Calculated properties

Mn3Nb3C in No. 109, double counting: fixed, bands: pbesol, kelvin: 600 by PBEsol+DMFT at 600 K with a fixed double counting -> DMFT magnetic-ion character of the band-edge states (lesser of the two edge values, 0 if there is no gap or a broad band defines it) 0.00 %
CsCl-type AlY, neutral missing aluminum atom (VAl), supercell of 32 atoms by hybrid DFT (HSE06) -> electronic density of states near the Fermi level (within about 0.4 eV) 0.345 states/eV per atom
AlPt2Lu2 in No. 71 by r²SCAN-L -> electronic density of states near the Fermi level (within about 0.2 eV) 0.591 states/eV per atom
sodium orthoniobate in No. 12 by DFT (r2SCAN) -> electron–LO-phonon coupling constant α_e 7.37, hole Fröhlich coupling constant 15.6, average energy of the polar longitudinal-optic modes 54 meV